- Au$_{2}$Bi$_{3}$ (C2/c): r²SCAN+rVV10 real part ε$_{1}$ of the complex permittivity for 633 nm light -21, imaginary relative permittivity (2nk) at 633 nm 20
- SrYNi$_{2}$Si$_{4}$ (Amm2): r2SCAN meta-GGA real part ε$_{1}$ of the complex permittivity for 633 nm light 2.9, imaginary relative permittivity (2nk) at 633 nm 13
- Y3Ni7Si4 (C2/m): r2SCAN meta-GGA real part ε$_{1}$ of the complex permittivity for 633 nm light -1.5, imaginary relative permittivity (2nk) at 633 nm 20
- AuCu3-type YbTl$_{3}$: r2SCAN meta-GGA real part ε$_{1}$ of the complex permittivity for 633 nm light -25, imaginary relative permittivity (2nk) at 633 nm 10
- ScPtB4 (Pbam): r2SCAN meta-GGA real part ε$_{1}$ of the complex permittivity for 633 nm light 4.7, imaginary relative permittivity (2nk) at 633 nm 11
- AuSbAs$_{2}$ (R3m): r2SCAN meta-GGA real part ε$_{1}$ of the complex permittivity for 633 nm light -41, imaginary relative permittivity (2nk) at 633 nm 20
- NbGaSb (P4/nmm): r2SCAN meta-GGA real part ε$_{1}$ of the complex permittivity for 633 nm light 9.4, imaginary relative permittivity (2nk) at 633 nm 12
- Nb$_{3}$Rh$_{2}$Pt$_{3}$ (Pmmm): r2SCAN meta-GGA real part ε$_{1}$ of the complex permittivity for 633 nm light -2.5, imaginary relative permittivity (2nk) at 633 nm 42
- LaIn2Bi2 (Cmcm): r²SCAN+rVV10 real part ε$_{1}$ of the complex permittivity for 633 nm light -12, imaginary relative permittivity (2nk) at 633 nm 27
- Ba2PdCu (R3m): r²SCAN+rVV10 real part ε$_{1}$ of the complex permittivity for 633 nm light -0.92, imaginary relative permittivity (2nk) at 633 nm 9.7
- Pd$_{3}$Pt$_{4}$Zn (C2/m): r2SCAN meta-GGA real part ε$_{1}$ of the complex permittivity for 633 nm light -16, imaginary relative permittivity (2nk) at 633 nm 19
- La$_{2}$RuZn$_{2}$ (C2/m): r2SCAN meta-GGA real part ε$_{1}$ of the complex permittivity for 633 nm light -4.1, imaginary relative permittivity (2nk) at 633 nm 22
- CaIr6Ga12 (R-3m): r2SCAN meta-GGA real part ε$_{1}$ of the complex permittivity for 633 nm light 5.3, imaginary relative permittivity (2nk) at 633 nm 18
- Ir2Al3 (P-3m1): r2SCAN meta-GGA real part ε$_{1}$ of the complex permittivity for 633 nm light -7.2, imaginary relative permittivity (2nk) at 633 nm 15
- Cu$_{3}$MgFe$_{4}$O$_{12}$ (Im$\bar{3}$): r²SCAN+U real part ε$_{1}$ of the complex permittivity for 633 nm light 4.3, imaginary relative permittivity (2nk) at 633 nm 6.3
- ScAgAl (P6$_{3}$/mmc): r2SCAN meta-GGA real part ε$_{1}$ of the complex permittivity for 633 nm light -6.2, imaginary relative permittivity (2nk) at 633 nm 11